With DFT-r2SCAN, we obtain for the (100) surface of HfVGe in #129 (7.3 Å film) a surface energy of 2.58 J/m².

With DFT-r2SCAN, we obtain for Sc2Ir3Zn in P-3m1 a wavelength (dip in reflectance) of 390 nm and a reflectance (dip in reflectance) of 36 %.